At the r2SCAN+rVV10 level, Tl3PaGe2Te6 (space group C2/m) shows a nearest neighbours (Ge–Te) of 3.00 Å, a nearest neighbours (Pa–Te) of 3.00 Å and a nearest neighbours (Tl–Te) of 3.41 Å.
According to r2SCAN with spin–orbit coupling, BaLa2Cr2O7 (space group I4/mmm) has an orbital moments (spins along c, Cr) of -0.023 μB and an orbital moments (spins along [110], Cr) of -0.024 μB.
At the r2SCAN level, CuScS2 (space group C2/m) shows a field gradient Vzz (Cu) of 1.45 ×10²¹ V/m², a field gradient's asymmetry (Cu) of 0.52, a quadrupole coupling size (Cu) of 7.72 MHz, a highest NQR line (Cu) of 4.03 MHz, a field gradient Vzz (Sc) of 0.35 ×10²¹ V/m² and a field gradient's asymmetry (Sc) of 0.44.
At the r2SCAN level, TiNb3Sn2B2 (space group P3m1) shows an elastic constant (C11) of 242 GPa, an elastic constant (C12) of 96.0 GPa, an elastic constant (C13) of 106 GPa, an elastic constant (C33) of 267 GPa, an elastic constant (C44) of 114 GPa and an elastic constant (C14) of 2.8 GPa.
At the r2SCAN level, TaFe5 (space group Cmmm) shows a site moments (Ta) of -0.57 μB.
According to SevenNet-l3i5 (machine-learned potential), SnPb2SiO8 (space group Immm) has a formation energy of -1.4 eV/atom.
At the r2SCAN+rVV10 and HSE06 level, KMnSb (space group P4/nmm) shows an electronic permittivity of 7.14, an ionic permittivity of 2.84, a refractive index of 2.67, a birefringence of 0.468, a reflectance below the gap of 0.207 and an electronic polarisability of 13.9 Å³ per formula unit.
At the r2SCAN+U level, Li2MnBr4 (space group Cmmm) shows an electron mass (along c) of 0.72 m_e and an electron mass (along a) of 8.7 m_e.
According to r2SCAN with HSE06 band edges, the point defect V_O in Ba3Sr4O7 (space group Immm) (site 4j at 0.5 0 0.07) (remark: further charges may be stable) has a transition level above valence band (+2/+1) of 2.31 eV, a transition level below conduction band (+2/+1) of 1.54 eV, a transition level above valence band (+1/0) of 3.75 eV and a transition level below conduction band (+1/0) of 0.11 eV.
At the PET-OMAD-S (machine-learned potential) level, Al3BP4 (space group P-4m2) shows a shear modulus (Hill average) of 51.09 GPa, a Young's modulus (Hill average) of 130.2 GPa, an elastic constant C11 of 167.7 GPa, an elastic constant C12 of 40.79 GPa, an elastic constant C13 of 71.48 GPa and an elastic constant C33 of 166.8 GPa.
According to r2SCAN shifted to the HSE06 gap, CaBiSbO6 (space group P-31c) has an onset of direct absorption at 1 per μm of 3.63 eV, a calculated onset above band gap of 0.36 eV, an onset of direct absorption at 10 per μm of 4.31 eV, a direct absorption at 589 nm of 0.00 per μm and an efficiency of an ideal solar cell 0.5 μm thick by direct absorption of 0.7 %.
At the ensemble Monte Carlo (on r2SCAN's valleys corrected by HSE06, with an input set by hand) level, chalcopyrite silver indium disulfide (space group I-42d) (bands: hse06, direction: fastest, kelvin: 300, field: 100, length: 50, height: 0.6) (remark: with an input chosen by hand) shows an electron mobility along the field by Monte Carlo of 940 cm²/(V s).